## monoclinic Al2B5 (space group C2/m)
r2SCAN meta-GGA results
conventional cell volume (28 atoms): 249.2 Å³
volume per atom: 8.900 Å³

## LiIn2BiS2 (space group I-4m2)
PET-OMAD-S (machine-learned potential) results
conventional cell volume (Z = 2): 321.8 Å³

## hexagonal In2BP3O12 (space group P63/m)
r²SCANh results
conventional cell volume (Z = 2): 452.5 Å³

## trigonal TiPtZn (space group P-3m1)
TM results
conventional cell volume (6 atoms): 90.21 Å³

## tetragonal Ti2Cd (space group I4/mmm)
r2SCAN meta-GGA results
conventional cell volume: 109.0 Å³
number of formula units Z: 2

## cubic Cd2PdIn (space group F-43m)
r2SCAN meta-GGA results
remark: doubtful
conventional cell volume (16 atoms): 308.2 Å³
volume per atom: 19.26 Å³

## Mo3WPt6Au6 (space group I4mm)
DFT (PBE) results
conventional cell volume (32 atoms): 534.8 Å³

## monoclinic VNbO4 (space group Pc)
DFT (PBEsol) results
conventional cell volume (12 atoms): 129.9 Å³

## tetragonal Ti3Pt5 (space group P4/mmm)
EAM (force field) results
conventional cell volume (8 atoms): 129.7 Å³

## CuGaO2 (space group Pna21)
PBE+D3(BJ) results
conventional cell volume (16 atoms): 191.1 Å³

## thortveitite-type Y2Si2O7
DFT (PBEsol) results
conventional cell volume: 285.1 Å³
number of atoms in the cell: 22
volume per atom: 12.96 Å³

## rhombohedral Cd2STe (space group R-3m)
PET-OMAD-S (machine-learned potential) results
conventional cell volume (hexagonal axes, 12 atoms): 278.9 Å³

## cubic MoGe (space group P213)
LAK results
conventional cell volume (8 atoms): 126.7 Å³

## Al2TaNbO8 (space group P2)
PET-OMAD-S (machine-learned potential) results
conventional cell volume: 120.6 Å³
number of formula units Z: 1

## hexagonal Sc2VB6 (space group P6/mmm)
r2SCAN meta-GGA results
conventional cell volume: 83.07 Å³
number of atoms in the cell: 9

## Sr2Cu (space group I4/mcm)
PET-MAD-S 1.6 (machine-learned potential) results
conventional cell volume (Z = 4): 430.3 Å³

## orthorhombic In4GaN5 (space group Cmc21)
r²SCAN+rVV10 results
conventional cell volume: 580.4 Å³
number of formula units Z: 4
volume per atom: 14.51 Å³

## hexagonal BaSrAg8Zn2 (space group P-6m2)
HSE06 hybrid DFT results
conventional cell volume (12 atoms): 268.0 Å³

## monoclinic Y4Nb3O12(AsO4) (space group P2)
r²SCAN+rVV10 results
conventional cell volume (Z = 1): 290.4 Å³
volume per atom: 12.10 Å³

## cubic TlZnBr3 (space group Pm-3m)
r²SCAN+rVV10 results
conventional cell volume (5 atoms): 137.2 Å³
volume per atom: 27.44 Å³

## orthorhombic Ru5NiGe3Si3 (space group Imm2)
DFT (PBEsol) results
conventional cell volume: 307.4 Å³
number of formula units Z: 2
volume per atom: 12.81 Å³

## trigonal Ti3S3Se2Te (space group P3m1)
rev-vdW-DF2 results
conventional cell volume: 189.3 Å³
number of formula units Z: 1

## rhombohedral CdAl2GeO6 (space group R3)
DFT (PBE) results
conventional cell volume (hexagonal axes): 300.9 Å³
number of formula units Z: 3

## trigonal Rh2Cu (space group P-3m1)
r²SCAN+D4 results
conventional cell volume: 39.00 Å³
number of formula units Z: 1